DFT results

triclinic AlGaSeTe3Zn (P1, triclinic) | DFT-PBEsol | formation energy per atom: -0.44 eV per atom
monoclinic Br2F4K2Ru (C2/m, monoclinic) | DFT (r2SCAN) | net magnetization: 0.22 μB per atom
monoclinic AsRuTe (P21/c, monoclinic), T = 600 K | DFT (r2SCAN) | median phonon MFP for thermal transport: 39 nm | v_median of heat-carrying phonons: 2.7 km/s | median relaxation time of heat-carrying phonons: 13 ps
trigonal Ba5O15Ta4 (P-3m1, trigonal), interstitial Ta | r2SCAN with HSE06 band edges (remark: further charges may be stable) | unpaired-electron count n_unp at a net charge of +5: 0.00 | unpaired-electron count n_unp at a net charge of +3: 0.00 | unpaired-electron count n_unp at a net charge of +2: 1
Pr2SiO4Te (Pbcm), at 600 K | DFT (r2SCAN) | κ_lat: 1.5 W/mK | lattice thermal conductivity κ_pure of isotopically pure material: 1.5 W/mK | κ_lat (grain size 100 nm): 1.3 W/mK | thermal diffusivity of the lattice: 0.65 mm²/s | isochoric heat capacity per unit volume: 2.32 MJ/(m³ K) | heat-capacity-weighted mean anharmonic linewidth relative to frequency (%): 3.4
Zr6FeAl2/Si (100) interface | r2SCAN with HSE06 band edges (remark: this method failed its lab check) | electron Schottky barrier: 0.19 eV | hole Schottky barrier: 0.93 eV
HfTiGe (I4/mmm) | DFT (r2SCAN) | shear modulus G: 78.3 GPa | Young's modulus: 198 GPa | transverse contraction ratio: 0.26 | mass density: 9.33 g/cm^3 | bulk modulus of elasticity: 137 GPa | elastic anisotropy index Aᵁ: 1.3
tetragonal Bi2ScTi2Zr (I4mm, tetragonal) | WC | density of states within about 0.2 eV of the Fermi energy: 0.872 states/eV per atom
monoclinic BiSbTe3 (P2/m, monoclinic) | HSE06 + spin-orbit coupling | intrinsic σ/τ at room temperature: 0.30 ×10¹⁸ per Ω m s | intrinsic σ/τ at 600 K: 2.5 ×10¹⁸ per Ω m s | intrinsic σ/τ at 900 K: 6.0 ×10¹⁸ per Ω m s
tetragonal HfPt4Sb4Ti2(001) surface (I-42m, tetragonal), top layer a half-occupied layer of HfSb2, then 2 Pt, from the bulk band edges | hybrid DFT (HSE06) | surface IP: 4.75 eV
vertical WSe2/WSSe heterostructure of monolayers | r2SCAN+rVV10 with HSE06 band edges | CBO (WSe2 relative to WSSe): -0.195 eV
cubic ordered Hf0.5Zr0.5Al2 (F-43m, cubic) | PET-MAD-S 1.6 (machine-learned potential) (remark: without LO-TO splitting) | maximum zone-center phonon frequency (no LO-TO splitting): 485 cm⁻¹